Simulation summary

Crystal  Space group  Functional  Result
Mg3Nb2O8  C2/m  r²SCAN  rms displacement along one axis at 298 K (Mg) 0.075 Å; rms displacement along one axis at 298 K (Nb) 0.065 Å; rms displacement along one axis at 298 K (O) 0.081 Å
MnSbSe4  C2/m  r2SCAN+rVV10  rms displacement along one axis at 298 K (Mn) 0.095 Å; rms displacement along one axis at 298 K (Sb) 0.105 Å; rms displacement along one axis at 298 K (Se) 0.106 Å
InCr(BO3)2  R-3  r2SCAN+U  rms displacement along one axis at 298 K (In) 0.060 Å; rms displacement along one axis at 298 K (Cr) 0.054 Å; rms displacement along one axis at 298 K (B) 0.064 Å; rms displacement along one axis at 298 K (O) 0.071 Å
F4Ir  Fdd2  r²SCAN  rms displacement along one axis at 298 K (Ir) 0.093 Å; rms displacement along one axis at 298 K (F) 0.127 Å